Computed values

DFT-r2SCAN run on orthorhombic RaLaZnAmO₅ [#69] finished: energy above hull = 29 meV/atom, cohesive energy = 5.46 eV/atom, density = 9.09 g/cm³, formation energy with spin-orbit coupling = -2.881 eV/atom
r²SCAN+U run on orthorhombic CsFe(HPO₄)F₂ [#20] finished: distance to the next valence band of its spin = 0.00 eV
r²SCAN+U run on monoclinic La₂MgMnO₆ [#12] finished: field gradient Vzz (La) = -8.66 ×10²¹ V/m², field gradient's asymmetry (La) = 0.72, quadrupole coupling size (La) = 43.2 MHz, highest NQR line (La) = 8.73 MHz, field gradient Vzz (Mg) = -0.187 ×10²¹ V/m², field gradient's asymmetry (Mg) = 0.66
DFT-r2SCAN run on tetragonal Zr₂SbO₃ [#129] finished: net moment = 0.00 μB per atom
DFT-HSE06 run on rhombohedral Bi₃InS₆ [#160], V_{Bi} defect, position 3a, x/a = 0, y/b = 0, z/c = 0 finished: transition level above valence band (+3/-3) = 0.89 eV, transition level below conduction band (+3/-3) = 0.57 eV
DFT-HSE06 run on MgV2O6 [C2/m], -1.2% uniaxial strain along [100] (remark: doubtful: a label or description may not fit the structure that was computed) finished: computed band gap = 4.16 eV
DFT-r2SCAN run on SrRhGe3 [I4mm] finished: plasma frequency = 4.18 eV, rms Fermi velocity = 6.35 ×10⁵ m/s, resistivity times mean free path = 19.0 ×10⁻¹⁶ Ω m², lowest plasma frequency = 3.91 eV, highest plasma frequency = 4.67 eV, resistivity times mean free path along best axis = 14.8 ×10⁻¹⁶ Ω m²
DFT-r2SCAN run on tetragonal YCu₄Si₃ [#123] finished: volume = 14.9 Å³ per atom
DFT-HSE06 run on triclinic barium zinc diphosphate (BaZnP₂O₇) [#2], F_{O} defect, 2i site at (0.3, 0.65, 0.43) finished: transition level above valence band (+1/-1) = 4.53 eV, transition level below conduction band (+1/-1) = 1.98 eV
DFT-r2SCAN run on orthorhombic Y₄GaS₂ [#63] finished: volume = 24.1 Å³ per atom
DFT-r2SCAN run on Sc3Fe8Zn [R3m] finished: volume = 14.2 Å³ per atom
r²SCAN+DMFT at 600 K with a fixed double counting run on tetragonal Mn₄Ni₃Cu₈Au [#123], double counting: fixed, kelvin: 600 finished: magnetic ions' share of the states at the poorer edge of the gap by DMFT, taken as 0 if there is no gap or a wide band sets it = 0.00 %
DFT (LDA) run on Nb₂Co, slab model of the (101) surface, thickness ~10 Å, Fe replacing the outermost Co atoms finished: work function = 4.43 eV
DFT-r2SCAN run on rhombohedral Mg₄PdAg₂Au [#166] finished: plasma frequency = 7.16 eV, rms Fermi velocity = 11.0 ×10⁵ m/s, resistivity times mean free path = 11.1 ×10⁻¹⁶ Ω m², lowest plasma frequency = 6.27 eV, highest plasma frequency = 7.57 eV, resistivity times mean free path along best axis = 10.2 ×10⁻¹⁶ Ω m²
DFT-r2SCAN run on orthorhombic Ca₂Au₃Si [#25] finished: colour CIELAB (L*) = 75, colour CIELAB (a*) = 3, colour CIELAB (b*) = 0.00, colour CIELAB (C*) = 3
DFT-r2SCAN run on tetragonal CaCoRhSi₂ [#119] finished: unscreened plasma energy of free electrons = 4.28 eV, least unscreened plasma energy over polarisations = 3.84 eV, lowest plasmon = 16.17 eV, sunlight absorbed by an opaque piece = 46 %, daylight through a 10 nm film = 33 %, width of hyperbolic range = 0.00 eV